DFT results

Q: What does DFT (r2SCAN) give for BeGe<sub>3</sub>O<sub>7</sub> (Cmcm)?
A: The cell volume V (Z = 4) is 429.4 Å³ and the volume per atom is 9.760 Å³.

Q: What does AM05 give for SrLa<sub>2</sub>Ga<sub>3</sub> (P4/mmm)?
A: The volume of the unit cell is 162.2 Å³ and the number of formula units Z is 1.

Task: estimate the r2SCAN+rVV10 result for Pt<sub>2</sub>AuAl (P4/mmm).
Answer: volume of the conventional unit cell (4 atoms) 60.52 Å³

Q: What does PET-MAD-S 1.6+D3(BJ) (machine-learned potential) give for Sb<sub>4</sub>Se<sub>3</sub>Te<sub>3</sub> (C2/m)?
A: The conventional cell volume is 607.6 Å³ and the number of formula units Z is 2.

Q: What does PET-OMat-S+D3(BJ) (machine-learned potential) give for ScAgSe2 (C2/m)?
A: The cell volume is 361.6 Å³ and the number of atoms in the cell is 16.

Task: estimate the DFT-PBE result for SnSi<sub>3</sub> (P-4m2).
Answer: unit cell volume 95.47 Å³, number of atoms in the cell 4 and volume per atom 23.87 Å³

Task: estimate the DFT (r2SCAN) result for La<sub>4</sub>Ir<sub>6</sub>O<sub>19</sub> (I23).
Answer: unit cell volume (58 atoms) 744.7 Å³

Q: What does DFT (r2SCAN) give for titanium nitride?
A: The unit-cell volume is 76.24 Å³ and the number of atoms in the cell is 8.

Q: What does DFT (r2SCAN) give for Ti6CN5 (C2/m)?
A: The volume of the unit cell (Z = 2) is 231.2 Å³.

Q: What does DFT (r2SCAN) give for MgZnBr<sub>4</sub> (Cmcm)?
A: The cell volume V is 656.4 Å³ and the number of atoms in the cell is 24.

Q: What does DFT-PBEsol give for Hg6SeTe5 (P3m1)?
A: The volume of the unit cell is 402.9 Å³, the number of atoms in the cell is 12 and the volume per atom is 33.57 Å³.

Q: What does DFT (r2SCAN) give for LaPd2Zn2 (I4/mmm)?
A: The cell volume V (Z = 2) is 194.3 Å³.

Task: estimate the PET-OMAD-S (machine-learned potential) result for Hg<sub>3</sub>BeSeTe<sub>3</sub> (Pmm2).
Answer: cell volume (8 atoms) 236.7 Å³

Task: estimate the PET-OMat-S (machine-learned potential) result for SrCdIn (C2/m).
Answer: unit-cell volume (Z = 4) 362.2 Å³

Q: What does r2SCAN+rVV10 give for MnCoP (P4/nmm)?
A: The unit cell volume (6 atoms) is 68.34 Å³.

Q: What does DFT-PBE give for Y2Al3BN6 (Cm)?
A: The unit cell volume (24 atoms) is 298.6 Å³.